DFT results

Crystal & Symmetry & Method & Result \\
\hline
orthorhombic KIn$_2$F$_7$ & Immm & r²SCAN & hole eff. mass (a direction) 2.8 m_0; effective hole mass along the crystallographic c axis 20 m_0 \\
RbSbP2S6 & P21 & r2SCAN+rVV10 & hole band mass in a direction inclined at 16° to [001] 1.5 m_0; effective mass of holes at 16° to the bc-plane normal 2.4 m_0; m*$_h$,b 3.7 m_0 \\
Na$_3$Te$_4$U & P2/c & r2SCAN+rVV10 & m$_h$* along [101] 0.87 m_0; m*$_h$,b 1.1 m_0; m$_h$* along [10$\bar{1}$] 35 m_0 \\
Ca2AlMoO5 & Cc & r2SCAN+U & effective hole mass along the crystallographic c axis 3.1 m_0; m*$_h$,b 4.1 m_0 \\
CuMnPa2O8 & P1 & r²SCAN & effective mass of holes at 26° to the bc-plane normal 2.7 m_0; hole effective mass at 23° from the normal to the ac plane 4.0 m_0; effective hole mass 7° away from the [11$\bar{1}$] direction 19 m_0 \\
triclinic C$_{22}$H$_{16}$F$_6$O$_2$S$_2$ & P$\bar{1}$ & r2SCAN+rVV10 & effective hole mass along a direction 2 degrees from the crystallographic b axis 2.2 m_0; effective hole mass 21° away from the [101] direction 27 m_0 \\
tetragonal ZnIn$_2$GeN$_4$ & I$\bar{4}$2m & r²SCAN & effective hole mass parallel to the ab plane 1.1 m_0; effective hole mass along the crystallographic c axis 0.94 m_0 \\
orthorhombic SnO & Cmce & r2SCAN+rVV10 & effective hole mass along the crystallographic c axis 0.33 m_0; hole eff. mass (a direction) 1.8 m_0; m*$_h$,b 4.9 m_0 \\